DFT results

We ran r2SCAN on AlNbO4 (aluminum orthoniobate) [C2/c, no. 15] and found that its conventional cell volume (24 atoms) is 226.9 Å³.